orthorhombic BaCsP in Pnma, element: Ba by r²SCAN, harmonic, at constant volume -> r²SCAN-calculated harmonic lattice heat capacity Cv at 298 K 72.9 J/(mol K)